DFT results

Within r2SCAN, orthorhombic Be1 Mg2 Te3 (Cmc2$_1$, #36) is found to have an energy at which optical absorption first reaches 10 per micrometre of 3.842 eV, a R at 589 nm of 19.50 %, a 589 nm refractive index of 2.582 and an extinction coefficient at 193 nm of 2.414.
MoFe2Ni (P4/mmm) was studied in r2SCAN, where its unscreened Drude plasma energy equals 4.67 eV, its unscreened plasma energy (minimum over polarisation directions) equals 4.59 eV, its energy of the lowest-lying plasmon equals 15.87 eV, its solar absorptance α$_s$ (opaque) equals 35 %, its visible light transmission (VLT) through a 10 nm film equals 9 % and its spectral extent of optical hyperbolicity equals 0.00 eV.
Within r2SCAN+rVV10, YF$_3$(101)/YSF(0001) is found to have a work of separation of 1.27 J/m^2, a minimum interfacial distance of 2.17 Å and a dipole-induced potential shift at the interface of -0.400 eV.
Within r2SCAN+rVV10 with HSE06 band edges, Nb$_{\mathrm{Te}}$ in vacancy-ordered double perovskite Cs$_2$TeI$_6$ is found to have an E$_{ZPL}$ (electron capture, initial charge +1) of 0.97 eV, an E$_{rel}$ (e⁻ capture at q = +1) of 0.25 eV, a mean phonon energy ħω for electron capture at q = +1 of 11 meV, a lower bound on the electron–phonon coupling strength (Huang–Rhys S) for electron capture at defect charge +1 of 23.1, a classical electron capture barrier for charge state +1 of 0.52 eV and an emission maximum assuming radiative electron capture by a center of charge +1 of 0.72 eV.
Within r2SCAN, the (101) surface of Al2GeS (I-42d) (ending in half a plane of Al over S, Al and Ge, from the bulk band edges) is found to have a surface electron affinity χ of 3.58 eV.
Within r2SCAN, NiIr4ZnGa2 (P4/mmm) is found to have an interband ε$_2$ at 3 eV of 15 and an interband ε$_2$ at 5 eV of 6.7.
Within PET-OMAD-S (machine-learned potential), Ti2TaMo3 (P4mm) is found to have an enthalpy of formation of -0.12 eV per atom.
Within r2SCAN+rVV10 with HSE06 band edges, Si$_3$Ge(210) [diamond structure (310)] on tetragonal PbTiO$_3$(100) is found to have a valence band offset of the film with respect to the substrate of 2.33 eV and a conduction band offset of the film with respect to the substrate of 0.29 eV.